We ran r2SCAN+rVV10 on RuAg6Cl12 in R-3, rhombohedral and found that its energy above hull is 8 meV/atom, its cohesive energy is 2.87 eV/atom, its states at Fermi level is 0.33 per eV per atom, its unenhanced Sommerfeld coefficient is 14.8 mJ/(mol K²) and its density is 4.55 g/cm³.
When amorphous Fe77Si12Zr11 is calculated with r2SCAN (remark: a learned potential made the glass), the vibrational entropy at 300 K is 3.52 k_B per atom and the zero-point energy is 38.0 meV/atom.
We ran PBEsol+DMFT on Ru2HfY in P4/mmm, tetragonal and found that its electronic heat capacity coefficient γ is 4.348 mJ/(mol K²).
We ran r2SCAN on Rh3Dy2Si5 in C2/c, monoclinic and found that its energy above hull is 0.0 meV/atom, its states at Fermi level is 0.37 per eV per atom, its unenhanced Sommerfeld coefficient is 8.8 mJ/(mol K²) and its density is 7.94 g/cm³.
When AgInTiTe3 in P21/m is calculated with r2SCAN+rVV10, the energy above hull is 88 meV/atom, the cohesive energy is 3.51 eV/atom, the states at Fermi level is 0.10 per eV per atom, the unenhanced Sommerfeld coefficient is 1.38 mJ/(mol K²), the density is 6.66 g/cm³ and the formation energy with spin-orbit coupling is -0.467 eV/atom.
When NiFeMnSi in F-43m, cubic is calculated with r2SCAN, the energy above hull is 44 meV/atom, the cohesive energy is 4.66 eV/atom, the states at Fermi level is 0.30 per eV per atom, the unenhanced Sommerfeld coefficient is 2.84 mJ/(mol K²) and the density is 7.36 g/cm³.
We ran r2SCAN on ilmenite SnCdO3 and found that its isochoric heat capacity (50 K) is 19.0 J/(mol K), its isochoric heat capacity (100 K) is 44.0 J/(mol K), its isochoric heat capacity (200 K) is 79.5 J/(mol K), its isochoric heat capacity (298 K) is 98.5 J/(mol K), its isochoric heat capacity (600 K) is 117.0 J/(mol K) and its isochoric heat capacity (1000 K) is 122.0 J/(mol K).
When Ni9Si2Sb in P4/mmm, tetragonal is calculated with r2SCAN, the energy above hull is 27 meV/atom, the cohesive energy is 4.79 eV/atom, the states at Fermi level is 0.33 per eV per atom, the unenhanced Sommerfeld coefficient is 9.4 mJ/(mol K²), the density is 8.79 g/cm³ and the formation energy with spin-orbit coupling is -0.306 eV/atom.
We ran PBEsol+DMFT on IrRuO4 in Cmmm (1 + 1 superlattice) and found that its electronic heat capacity coefficient γ is 10.950 mJ/(mol K²).
When ScMgPtAg in F-43m is calculated with r2SCAN, the energy above hull is 41 meV/atom, the cohesive energy is 4.30 eV/atom, the states at Fermi level is 0.54 per eV per atom, the unenhanced Sommerfeld coefficient is 5.04 mJ/(mol K²), the density is 8.79 g/cm³ and the formation energy with spin-orbit coupling is -0.712 eV/atom.
When Zr3GeB in Cmcm, orthorhombic is calculated with r2SCAN, the energy above hull is 85 meV/atom, the cohesive energy is 6.15 eV/atom, the states at Fermi level is 0.63 per eV per atom, the unenhanced Sommerfeld coefficient is 7.40 mJ/(mol K²) and the density is 6.48 g/cm³.
We ran r2SCAN on CuPt in Pmmn, orthorhombic and found that its lowest optical phonon at the zone centre (negative if imaginary) is 78.14 cm⁻¹, its mean linear thermal expansion coefficient at 300 K is 11.04 10⁻⁶/K, its mean Grüneisen parameter at 300 K is 2.357, its heat capacity at constant pressure at 300 K is 50.00 J/(mol K) and its entropy at 298.15 K is 74.88 J/(mol K).
When amorphous Se0.68In0.17Ge0.15 is calculated with r2SCAN+rVV10 (remark: a learned potential made the glass), the vibrational entropy at 300 K is 4.94 k_B per atom and the zero-point energy is 26.1 meV/atom.
When Cu2Nd4O7 in C2/m, monoclinic is calculated with r2SCAN, the vibrational entropy (50 K) is 30 J/(mol K), the vibrational entropy (100 K) is 100 J/(mol K), the vibrational entropy (200 K) is 231 J/(mol K), the vibrational entropy (298 K) is 333 J/(mol K), the vibrational entropy (600 K) is 538 J/(mol K) and the vibrational entropy (1000 K) is 698 J/(mol K).
We ran r2SCAN on Ni6GeS2 in I4mm and found that its energy above hull is 42 meV/atom, its cohesive energy is 4.50 eV/atom, its states at Fermi level is 0.49 per eV per atom, its unenhanced Sommerfeld coefficient is 10.35 mJ/(mol K²) and its density is 7.36 g/cm³.
We ran r2SCAN+rVV10 on USb in Pm-3m and found that its vibrational entropy (50 K) is 16.0 J/(mol K), its vibrational entropy (100 K) is 40.8 J/(mol K), its vibrational entropy (200 K) is 72.2 J/(mol K), its vibrational entropy (298 K) is 91.6 J/(mol K), its vibrational entropy (600 K) is 126.0 J/(mol K) and its vibrational entropy (1000 K) is 151.4 J/(mol K).